Task: estimate the DFT (r2SCAN) result for Cs2Gd5Au2As5 (I4/mmm).
Answer: unit cell volume 817.3 Å³ and number of atoms in the cell 28

Task: estimate the DFT-PBE result for Ca6AuGa (C2/m).
Answer: unit cell volume (Z = 2) 532.2 Å³

Q: What does PET-OMAD-S (machine-learned potential) give for MgHg2S3 (Pmn21)?
A: The unit cell volume (Z = 2) is 291.6 Å³ and the volume per atom is 24.30 Å³.

Task: estimate the r2SCAN+rVV10 result for HfCO4 (P-1).
Answer: volume of the unit cell (Z = 12) 896.4 Å³ and volume per atom 12.45 Å³